Computed values

Q: What does LAK give for MoY3O6 (R-3) (remark: doubtful: it includes the strain energy of another functional's geometry)?
A: The formation energy is -3.4 eV/atom.

Q: What does r2SCAN+rVV10 give for Zn2KCs3Br8 (P-3m1)?
A: The formation energy is -1.6 eV/atom.

Q: What does BEEF-vdW give for SrGe2P2 (R-3m) (remark: doubtful: it includes the strain energy of another functional's geometry)?
A: The formation energy is -0.4 eV/atom.

Q: What does HSE06+D3(BJ) give for TiTe2S (P2_1/m)?
A: The formation energy is -0.8 eV/atom.

Q: What does r2SCAN+U give for MnFe2IrO6 (R3)?
A: The formation energy is -1.5 eV/atom.

Task: estimate the r2SCAN result for GaAlNb2Zr2 (I4mm).
Answer: formation energy -0.4 eV/atom

Task: estimate the r2SCAN result for Pt3Ni2Ti4 (C2/m).
Answer: formation energy -0.7 eV/atom

Q: What does r2SCAN+rVV10 give for C20H30Se (C2)?
A: The formation energy is -0.1 eV/atom.